Crystal & Space group & Functional & C_abs/V of a small sphere in water (400–700 nm) [μm²/μm³] & C_abs/V of a small sphere in water (700–1350 nm) [μm²/μm³] \\
\hline
AcAuGa6 & P4/mmm & r²SCAN & 10 & 4.7 \\
Ti4SnC2Bi & P-6m2 & r²SCAN & 15 & 6.0 \\
Sr2Pd2Ag3 & C2/m & r²SCAN & 28 & 8.2 \\
AgMg3Se4 & Pm-3m & r²SCAN & 6.1 & 22 \\